First-principles data

r2SCAN+rVV10 predicts that PuCuCsS₃ (No. 63) has a bulk modulus K of 38 GPa.
DFT-r2SCAN predicts that Ta₃ZnS₆ (No. 182) has a bulk modulus K of 88 GPa.
DFT-r2SCAN gives ZnHg₃Te₄ (No. 121) a bulk modulus K of 42 GPa.
DFT-r2SCAN gives Sn₃Au₃Ag (No. 148) a bulk modulus K of 65 GPa.
DFT-r2SCAN gives SnPt₂Ba₅ (No. 140) a bulk modulus K of 28 GPa.
r2SCAN+rVV10 predicts that In₄As₃S (No. 121) has a bulk modulus K of 53 GPa.
DFT-r2SCAN predicts that Ta₃S₄ (No. 12) has a bulk modulus K of 123 GPa.
DFT-r2SCAN gives In₃Ti₄ (No. 191) a bulk modulus K of 97 GPa.
PET-MAD-S 1.6+D3(BJ) (machine-learned potential) predicts that Ag₄NaCl₅ (No. 139) has a bulk modulus K of 44 GPa.
DFT-r2SCAN gives Ho₂SrO₄ (No. 62) a bulk modulus K of 127 GPa.
SevenNet-0 (machine-learned potential) gives AlAg₄Sc (No. 216) a bulk modulus K of 101 GPa.
DFT-r2SCAN predicts that Al₂RhSi₂ (No. 12) has a bulk modulus K of 135 GPa.
DFT-PBEsol gives Cu₂Ni (No. 63) a bulk modulus K of 189 GPa.
r2SCAN+U gives MoMn₂Ba₃O₉ (No. 164) a bulk modulus K of 142 GPa.
DFT-PBEsol gives In₉CuNi₅ (No. 157) a bulk modulus K of 107 GPa.
DFT-r2SCAN gives HfSc₆Se₈ (No. 225) a bulk modulus K of 79 GPa.